First-principles data

orthorhombic PbCl$_2$(101)/tetragonal AgInSe$_2$(110) interface
functional: r²SCAN+rVV10
work of separation: 0.48 J/m^2
shortest interatomic distance across the interface: 2.57 Å
interface dipole: -0.48 eV

KRbAsOF5 (Imm2)
functional: SevenNet-0+D3(BJ) (machine-learned potential)
E$_{form}$: -2.38 eV per atom